Ba2Ta6O21Se2 (C2/m) / r2SCAN / highest polar LO phonon frequency: 1013 cm⁻¹
Ca3NbN3 (Cmcm) / r2SCAN / highest polar LO phonon frequency: 767 cm⁻¹